At the r2SCAN level, Au8 Si1 Sn2 (#12) shows an energy width ΔE of the hyperbolic window of 0.00 eV and a mean ε2 over 800–2500 nm (interband only, no Drude term) of 60.